PBEsol gives BaSrZrTaO6 in P4/nmm a cell volume of 275.5 Å³ and a number of formula units Z of 2.
PBEsol+D3 predicts that tetragonal Sr$_4$BiTe$_2$Br in I4/mmm, no. 139 has a cell volume of 563.3 Å³ and a number of atoms in the cell of 16.
r2SCAN gives orthorhombic GdCu$_4$Ga in Cmmm, no. 65 a cell volume (Z = 2) of 181.8 Å³.
r2SCAN gives PtCo4Ni3 in Pmm2 a cell volume of 90.97 Å³ and a number of formula units Z of 1.
r2SCAN predicts that kieserite-type MgSeO$_4$·H$_2$O has a cell volume of 386.3 Å³, a number of formula units Z of 4 and a volume per atom of 10.73 Å³.
r2SCAN+rVV10 gives trigonal HfZr$_2$Se$_6$ in P-3m1, no. 164 a cell volume (Z = 1) of 229.3 Å³.
mBEEF gives tetragonal InAl$_4$P$_3$As$_2$ in I-4m2, no. 119 a cell volume of 445.8 Å³ and a number of atoms in the cell of 20.
r2SCAN predicts that tetragonal CaRh$_2$Ge$_2$ in I4/mmm, no. 139 has a cell volume (10 atoms) of 178.7 Å³ and a volume per atom of 17.87 Å³.
r2SCAN+rVV10 predicts that cubic Zn$_{26}$ZrSe$_{27}$ in F-43m, no. 216 has a cell volume of 4923 Å³, a number of atoms in the cell of 216 and a volume per atom of 22.79 Å³.
PBEsol predicts that orthorhombic Mg$_4$HgSe$_2$Te$_3$ in Imm2, no. 44 has a cell volume of 609.8 Å³ and a number of formula units Z of 2.
r2SCAN predicts that ZnSnO3 in Amm2 has a cell volume (Z = 2) of 165.9 Å³ and a volume per atom of 16.59 Å³.
SevenNet-0 (machine-learned potential) predicts that tetragonal InGaScN$_3$ in I4mm, no. 107 has a cell volume of 145.9 Å³, a number of formula units Z of 2 and a volume per atom of 12.16 Å³.
r2SCAN+rVV10 gives Sc25Te36 in C2/m a cell volume of 3576 Å³ and a number of atoms in the cell of 122.
r2SCAN predicts that triclinic Ba$_3$Sb$_2$O$_6$ in P-1, no. 2 has a cell volume of 671.9 Å³ and a number of atoms in the cell of 33.
r2SCAN predicts that monoclinic KNiO$_2$ in C2/m, no. 12 has a cell volume of 93.44 Å³, a number of atoms in the cell of 8 and a volume per atom of 11.68 Å³.
LDA predicts that SnZnSe2 in P-4m2 has a cell volume (4 atoms) of 110.9 Å³ and a volume per atom of 27.73 Å³.
r2SCAN gives rhombohedral PdPbF$_6$ in R-3, no. 148 (remark: doubtful: two programs disagree under PBEsol) a cell volume (hexagonal axes, Z = 3) of 370.4 Å³.
PET-MAD-S 1.6+D3(BJ) (machine-learned potential) predicts that triclinic AlTeAt in P-1, no. 2 has a cell volume of 217.2 Å³ and a number of formula units Z of 2.
HSE06 predicts that Cs2AuCl in P4/mmm has a cell volume (4 atoms) of 156.7 Å³.
SevenNet-0 (machine-learned potential) predicts that tetragonal InAgO in P4/mmm, no. 123 (remark: doubtful: it relaxed to a cell whose proportions differ from the given one's by over 8%) has a cell volume (3 atoms) of 52.03 Å³.
r2SCAN gives CsAu2As in Pnma a cell volume (16 atoms) of 525.6 Å³.
PET-MAD-S 1.6 (machine-learned potential) gives tetragonal K$_2$CuAuI$_6$ in I4/mmm, no. 139 a cell volume of 773.2 Å³, a number of formula units Z of 2 and a volume per atom of 38.66 Å³.
PET-OMat-S (machine-learned potential) predicts that tetragonal ReMoO$_6$ in P4/mmm, no. 123 has a cell volume (Z = 1) of 110.1 Å³ and a volume per atom of 13.76 Å³.
HSE12s+SOC predicts that PtPd2Au in P4/mmm has a cell volume of 61.98 Å³ and a number of formula units Z of 1.